First-principles data

Calculations on K4Np3S8V in R-3m with r2SCAN+rVV10 yield a Vzz(V) of -1.00 ×10²¹ V/m², a (Vxx − Vyy)/Vzz at the V site of 0.00, a magnitude of e²qQ/h at the V site of 1.26 MHz and a highest NQR transition frequency for V of 0.271 MHz.
Calculations on Cu2ZnGeTe4 (001) (I-4)/BaHfN2 (001) (P4/nmm) with r2SCAN+rVV10 yield a W_sep of 1.39 J/m^2, a minimum atom–atom distance between film and substrate of 1.87 Å and an interface dipole barrier of 3.25 eV.
Calculations on PtSn2 on GaAs(001) with r2SCAN yield an interfacial energy γ of 0.84 J/m^2.
Calculations on Pd4PtSn10 in R-3m with r2SCAN yield a ΔEf of -0.4 eV atom⁻¹.
With GFN1-xTB (tight binding), we obtain for Al2As4In3P in R3m a cell volume per atom of 25 Å³/atom.
Calculations on HgILi in Cmcm with HSE06 yield a computed direct gap Eg^dir of 1.75 eV, a bandgap calculated with spin–orbit coupling (SOC) of 1.70 eV and a computed direct gap Eg,dir with spin-orbit coupling included of 1.70 eV.
With r2SCAN, we obtain for BiMg2Pd8 in Immm a Vzz(Mg) of -0.38 ×10²¹ V/m², a (Vxx − Vyy)/Vzz at the Mg site of 0.14, a magnitude of e²qQ/h at the Mg site of 1.81 MHz, a highest NQR transition frequency for Mg of 0.540 MHz, a Vzz(Bi) of 22.9 ×10²¹ V/m² and a (Vxx − Vyy)/Vzz at the Bi site of 0.56.
Calculations on LaYZr2O7 in Imma with HSE06 yield an optical dielectric constant of 4.14, an index of refraction of 2.03, an optical anisotropy Δn of 0.001, a sub-bandgap reflectance of 0.116 and an electronic polarizability αe of 18.5 Å³ per formula unit.
Calculations on LiSr3In2 in P-3m1 with r2SCAN yield a Vzz(Li) of -0.01 ×10²¹ V/m².
With vdW-DF, we obtain for AuV5 in Cmmm a DOS within ~0.2 eV of EF of 1.014 states/eV per atom.
With r2SCAN, we obtain for DyO4V in P21/c a ΔEf of -3.2 eV atom⁻¹.
With HSE06+SOC, we obtain for AgIn2SbTe2 in Cmc21 an intrinsic σ/τ at 300 K of 0.0014 ×10¹⁸ per Ω m s, an intrinsic σ/τ at 600 K of 0.11 ×10¹⁸ per Ω m s and an intrinsic σ/τ at 900 K of 0.57 ×10¹⁸ per Ω m s.
Calculations on Ti3Mo3Si4 in Amm2 with GAM yield a DOS within ~0.2 eV of EF of 0.737 states/eV per atom.
With mBEEF, we obtain for TiFe4Zn in F-43m (+1.6% biaxial strain in the (110) plane, other dimensions held) (remark: doubtful) a DOS within ~0.2 eV of EF of 0.755 states/eV per atom, a spin polarization around the Fermi energy of -38.03 % and a maximum local spin moment of 2.113 Bohr magnetons.
With r2SCAN+SOC, we obtain for hole carriers in BLaPt2 in P6222 (remark: The undoped crystal's own electrons and holes change the coefficient by 10 μV/K or more up to 10²¹ per cm³ at 300 K, up to 10²¹ at 600 K and up to 10²¹ at 900 K, and the second set's often at heavier doping and lower temperature too. Those values, of which some even have their sign reversed, hang on the overlap, and on giving electrons and holes the same relaxation time. r2SCAN can close a real gap. HSE06 gives these bands no gap) a maximum S²σ/τ at 300 K of 0.00029 ×10¹⁰ W/(m K² s) and a maximum S²σ/τ at 600 K of 6.7e-06 ×10¹⁰ W/(m K² s).
Calculations on SSe3Ti2 in P-3m1 with r2SCAN+rVV10 yield a first-neighbor distance r(Ti–S) of 2.43 Å and a first-neighbor distance r(Ti–Se) of 2.54 Å.
Calculations on interstitial Al in Al2(CN2)3 in R-3c (in equilibrium with the phases into which the crystal would decompose) with r2SCAN with HSE06 band edges yield a defect formation energy at the valence band maximum (q = +3) of -3.25 eV, a defect formation energy at the valence band maximum (q = +1) of 1.23 eV, a defect formation energy at the valence band maximum (q = 0) of 4.63 eV, a defect formation energy at the valence band maximum (q = -1) of 7.29 eV and a defect formation energy at the valence band maximum (q = -2) of 11.42 eV.
Calculations on AuMgY4Zn2 in R-3m with r2SCAN yield a first-neighbor distance r(Y–Au) of 2.97 Å, a first-neighbor distance r(Y–Zn) of 3.02 Å and a first-neighbor distance r(Y–Mg) of 3.20 Å.
With r2SCAN, we obtain for InPd9Sn2 in P4/mmm (remark: metallic, and in good metals electrons carry most of the heat) a Pugh ratio (K/G) of 3.45, a longitudinal sound velocity vL of 4.49 km s⁻¹, a transverse sound velocity of 2.05 km s⁻¹, a mean sound speed of 2.31 km s⁻¹, a θD of 273 K and a glass limit of κ_lat of 0.75 W/m-K.
Calculations on BaCuPb2 in Cmcm with PET-OMat-S (machine-learned potential) yield an arithmetic mean of the Voigt and Reuss shear moduli of 19.31 GPa, a Young's modulus (Voigt–Reuss–Hill average) of 49.20 GPa, a νH of 0.274, a vL (polycrystal) of 2.722 km s⁻¹, a polycrystalline transverse sound velocity of 1.519 km s⁻¹ and an elastic-constant Debye temperature TD of 161.1 K.
With PBEsol, we obtain for Al3Au4 in I4/mmm a ΔEf of -0.4 eV atom⁻¹.
Calculations on the (100) surface of Ga7AlAs8 in F-43m (ending in half a plane of Ga over 4 As, from the bulk band edges) with r2SCAN yield a conduction band minimum below the vacuum level of 3.8 eV.
Calculations on the 119Sn Mössbauer spectrum of Mg4Pd5Sn in P4/mmm with r2SCAN yield an isomer shift at Sn nuclei (CaSnO3 or SnO2 standard) of 1.75 mm/s, a ΔEQ(Sn) of 0.75 mm/s, a Vzz(Sn) of -9.00 ×10²¹ V/m² and a (Vxx − Vyy)/Vzz at the Sn site of 0.00.
Calculations on C4H15NO12Si5 in P21 with r2SCAN+rVV10 yield a computed direct gap Eg^dir of 6.06 eV.